KTlTe2 [I4/mcm] was studied in r²SCAN+rVV10, where its unit cell volume equals 548.5 Å³ and its number of atoms in the cell equals 16.
Within r²SCAN+rVV10, GeReF$_{8}$ [P4/mmm, tetragonal] is found to have a cell volume V (10 atoms) of 117.1 Å³ and a volume per atom of 11.71 Å³.
HgSi2O5 [P21/c] was studied in r²SCANh, where its unit cell volume (Z = 2) equals 233.9 Å³.
GaCuPdMg [F-43m, cubic] was studied in r²SCAN, where its cell volume V (Z = 4) equals 230.6 Å³.
GaAgSiO$_{5}$ [C2/c, monoclinic] was studied in r²SCAN, where its unit-cell volume equals 890.2 Å³ and its number of atoms in the cell equals 64.
Hf4ZrIr5 [P4/mmm] was studied in GGA-PBEsol, where its unit-cell volume equals 169.7 Å³, its number of atoms in the cell equals 10 and its volume per atom equals 16.97 Å³.
Within GGA-PBE, VSr$_{3}$O$_{4}$F [I4/mcm, tetragonal] is found to have a unit cell volume of 543.2 Å³ and a number of formula units Z of 4.
alpha-quartz SiO2 [P3221] was studied in BKS (force field), where its conventional cell volume (Z = 3) equals 114.4 Å³ and its volume per atom equals 12.71 Å³.
ThCs$_{2}$Cl$_{4}$IBr [Cm, monoclinic] was studied in MS0, where its volume of the unit cell equals 700.8 Å³, its number of formula units Z equals 2 and its volume per atom equals 38.93 Å³.
TiSe2 [Pnma] was studied in SevenNet-l3i5 (machine-learned potential) (remark: doubtful: it relaxed to a cell whose proportions differ from the given one's by over 8%), where its cell volume V (12 atoms) equals 236.6 Å³.
GaAlO3 [R32] was studied in GGA-PBEsol, where its unit cell volume (hexagonal axes, Z = 12) equals 549.0 Å³.
Sr3Ge2O7 [P21/c] was studied in r²SCANh, where its volume of the unit cell equals 779.0 Å³, its number of formula units Z equals 4 and its volume per atom equals 16.23 Å³.
Within MEAM (force field), Al$_{3}$Mg [Cmmm, orthorhombic] is found to have a unit cell volume (8 atoms) of 145.3 Å³.
Within revTPSS, Ti6PdPt [Pm-3] is found to have a conventional cell volume (Z = 1) of 124.6 Å³.
InTi$_{4}$N [Cmcm, orthorhombic] was studied in r²SCAN, where its cell volume V (Z = 4) equals 366.5 Å³ and its volume per atom equals 15.27 Å³.
Within GGA-PBEsol, CrMnAs2 [Pmc21] is found to have a volume of the conventional unit cell of 110.1 Å³ and a number of atoms in the cell of 8.
Within PET-OMAD-S+D3(BJ) (machine-learned potential), Al$_{3}$AsSb$_{2}$ [P3m1, trigonal] is found to have a cell volume V (Z = 2) of 313.3 Å³ and a volume per atom of 26.11 Å³.
Within GGA-PBEsol, Ti5NbC2As2 [Amm2] is found to have a cell volume V (Z = 2) of 270.5 Å³.
Tl2Cu2HfSe4 [C2/m] was studied in r²SCAN, where its cell volume V equals 423.5 Å³ and its number of formula units Z equals 2.
Within BEEF-vdW, ZrMgN$_{2}$ [I4$_{1}$/amd, tetragonal] is found to have a unit cell volume of 185.7 Å³ and a number of formula units Z of 4.
Within r²SCAN, In$_{3}$Ni$_{2}$Y$_{2}$ [C2/m, monoclinic] is found to have a cell volume V (Z = 2) of 288.0 Å³ and a volume per atom of 20.57 Å³.
Within PET-OMat-S (machine-learned potential), B2CTe [I-42d] is found to have a cell volume V (16 atoms) of 185.4 Å³.
Within HSE06, BeMgSi$_{2}$As$_{4}$ [I-4, tetragonal] is found to have a unit cell volume of 337.9 Å³ and a number of atoms in the cell of 16.
Within r²SCAN, Na2MgF4 [Cmmm] is found to have a unit cell volume (14 atoms) of 187.3 Å³.